DFT results

r²SCAN gives Ni in dilute solid solution in rock-salt NZr [Fm-3m] (remark: it replaces N; with a chemical potential of -3.43 eV for the replaced atom) a heat of solution from its element of 1.35 eV.